Simulation summary

Sr6SbAs2P [P2_1/c] by r2SCAN+rVV10 → cell volume 729.8 Å³, number of formula units Z 2
BaTb2ZnO5 [Pnma] by DFT (r2SCAN) → volume of the unit cell (Z = 4) 502.6 Å³
BAlP2 [P3m1] by DFT (PBE) → cell volume V 64.50 Å³, number of atoms in the cell 4
rocksalt calcium selenide [Fm-3m] by vdW-DF3-opt2 → volume of the unit cell (Z = 4) 204.1 Å³, volume per atom 25.51 Å³
MnCr6Ga6 [Immm] by DFT (r2SCAN) → unit cell volume 362.8 Å³, number of formula units Z 2, volume per atom 13.95 Å³
Mg4ZnCdSe6 [C2/m] by WC → unit-cell volume 497.6 Å³, number of atoms in the cell 24, volume per atom 20.73 Å³
K2TeO4 (dipotassium tellurate) [I4/mmm] by DFT (r2SCAN) → unit cell volume 207.9 Å³, number of formula units Z 2
NbO2I [Pnma] by HSE06+D3 → volume of the unit cell 296.5 Å³, number of atoms in the cell 16
NdNiSb [P4/nmm] by DFT (r2SCAN) → cell volume 135.2 Å³, number of formula units Z 2
Sc2InN3 [P-3m1] by MACE-MPA-0 (machine-learned potential) → cell volume V (Z = 1) 72.02 Å³
Ca2PtGeP4 [P1] by DFT (r2SCAN) → cell volume (16 atoms) 338.2 Å³
AuSe [C2/m] by r2SCAN0 → volume of the conventional unit cell 203.7 Å³, number of atoms in the cell 8
Ti2Nb8Rh [C2/m] by DFT (r2SCAN) → cell volume V 381.3 Å³, number of atoms in the cell 22
Hg2Mg3S5 [R3m] by hybrid DFT (HSE06) → cell volume (hexagonal axes) 719.2 Å³, number of atoms in the cell 30
LaSb2O4I [P4/mmm] by r2SCAN+rVV10 → volume of the unit cell 145.1 Å³, number of formula units Z 1
CrRh6Pt [P4/mmm] by DFT (r2SCAN) → unit cell volume (Z = 1) 110.7 Å³